At the G0W0@HSE06 level, monoclinic ZnK₃P₂H [Cm, #8] (start: HSE06) shows a smallest direct quasiparticle gap from G0W0 on top of HSE06 of 3.10 eV and a smallest vertical gap relative to the band gap Eg, both from HSE06-based G₀W₀ of 0.10 eV.